AlRbTe2 [C2/c] by GGA-PBE → density 3.74 g/cm³, energy above competing phases -66 meV/atom, cohesive energy 3.07 eV/atom
Ga2CoMn7 [Pmn2_1] by r²SCAN → density 6.93 g/cm³, cohesive energy 3.40 eV/atom, states at Fermi level 0.56 per eV per atom